DFT results

Within r²SCAN, ScPb2TaO6 (Amm2) is found to have a unit-cell parameter a of 8.122 Å, a lattice constant b of 5.807 Å, a lattice parameter c of 5.887 Å, a volumetric mass density of 8.807 g/cm3 and a nearest-neighbor distance averaged over all atoms of 2.044 Å.
As1 Bi4 La8 Te3 (R3̄m) was studied in r²SCAN+rVV10, where its volume-normalised absorption cross-section of a small spherical particle in water over 400–700 nm equals 10 μm²/μm³ and its volume-normalised absorption cross-section of a small spherical particle in water over 700–1350 nm equals 7.0 μm²/μm³.
Within PBEsol, tetragonal SrHfO3 (I4/mcm) (+3% biaxial strain in the (100) plane) is found to have a cell volume per atom of 14.0 Å3/atom.
Ag1 Al4 In3 Sr2 (P4̄m2) was studied in r²SCAN, where its calculated electronic band gap equals 0.00 eV.